## tetragonal Cs3KPo2 (space group P-4m2)
r²SCAN+rVV10 results
ΔE_hull: 56 meV atom⁻¹
atomisation energy per atom: 2.44 eV/atom
density: 4.05 g/cm^3
E_form (SOC): -1.020 eV/atom

## Rb3LaSc2Se6 (space group C2/m)
r²SCAN+rVV10 results
ΔE_hull: 23 meV atom⁻¹
atomisation energy per atom: 4.53 eV/atom
density: 4.53 g/cm^3